Calculated properties

r2SCAN+D3(BJ) gives Ga7AlTe8 (space group P3m1) a polycrystalline shear modulus in the Voigt-Reuss-Hill approximation of 16.62 GPa, an isotropic Young's modulus in the Voigt–Reuss–Hill (VRH) scheme of 40.90 GPa, an elastic stiffness constant C11 of 80.25 GPa, an elastic stiffness constant C12 of 20.39 GPa and an elastic stiffness constant C13 of 8.11 GPa.
MACE-MPA-0 (machine-learned potential) predicts that L10 VRh has a polycrystalline shear modulus in the Voigt-Reuss-Hill approximation of 89.54 GPa, an isotropic Young's modulus in the Voigt–Reuss–Hill (VRH) scheme of 236.0 GPa, an elastic stiffness constant C11 of 381.5 GPa, an elastic stiffness constant C12 of 82.18 GPa, an elastic stiffness constant C13 of 166.9 GPa and an elastic stiffness constant C33 of 355.1 GPa.
MACE-MPA-0 (machine-learned potential) gives YPdAs (space group P63mc, no. 186) a polycrystalline shear modulus in the Voigt-Reuss-Hill approximation of 40.02 GPa, an isotropic Young's modulus in the Voigt–Reuss–Hill (VRH) scheme of 106.4 GPa, an elastic stiffness constant C11 of 191.8 GPa, an elastic stiffness constant C12 of 123.6 GPa, an elastic stiffness constant C13 of 64.51 GPa and an elastic stiffness constant C33 of 114.3 GPa.
PET-OMat-S (machine-learned potential) predicts that CsRbCdFeH6 (space group P3m1) has a polycrystalline shear modulus in the Voigt-Reuss-Hill approximation of 13.42 GPa, an isotropic Young's modulus in the Voigt–Reuss–Hill (VRH) scheme of 33.19 GPa, an elastic stiffness constant C11 of 31.48 GPa, an elastic stiffness constant C12 of 13.96 GPa, an elastic stiffness constant C13 of -1.14 GPa and an elastic stiffness constant C33 of 122.1 GPa.
PET-OMat-S (machine-learned potential) predicts that K3BiTe4 (space group I-43m) has a polycrystalline shear modulus in the Voigt-Reuss-Hill approximation of 4.52 GPa, an isotropic Young's modulus in the Voigt–Reuss–Hill (VRH) scheme of 11.99 GPa, an elastic stiffness constant C11 of 19.78 GPa, an elastic stiffness constant C12 of 7.38 GPa, an elastic stiffness constant C44 of 3.65 GPa and a ν_H of 0.327.
SevenNet-l3i5+D3(BJ) (machine-learned potential) predicts that Na2AlGaTe4 (space group I-42m) has a polycrystalline shear modulus in the Voigt-Reuss-Hill approximation of 11.10 GPa, an isotropic Young's modulus in the Voigt–Reuss–Hill (VRH) scheme of 29.40 GPa, an elastic stiffness constant C11 of 34.02 GPa, an elastic stiffness constant C12 of 27.27 GPa, an elastic stiffness constant C13 of 14.45 GPa and an elastic stiffness constant C33 of 75.80 GPa.
SevenNet-0 (machine-learned potential) predicts that RuCuAl (space group P-3m1) has a polycrystalline shear modulus in the Voigt-Reuss-Hill approximation of 41.70 GPa, an isotropic Young's modulus in the Voigt–Reuss–Hill (VRH) scheme of 115.7 GPa, an elastic stiffness constant C11 of 266.7 GPa, an elastic stiffness constant C12 of 164.4 GPa, an elastic stiffness constant C13 of 107.7 GPa and an elastic stiffness constant C33 of 250.1 GPa.
PET-MAD-S 1.6 (machine-learned potential) predicts that Hf3TiC2S2 (space group P-6m2) has a polycrystalline shear modulus in the Voigt-Reuss-Hill approximation of 125.3 GPa, an isotropic Young's modulus in the Voigt–Reuss–Hill (VRH) scheme of 298.8 GPa, a maximum phonon frequency at Γ (simulation cell) of 609.8 cm^-1, an E − E(P3m1 ordering) of 3.907 meV atom⁻¹, a ν_H of 0.192 and a longitudinal wave velocity of the polycrystalline aggregate of 5.812 km s⁻¹.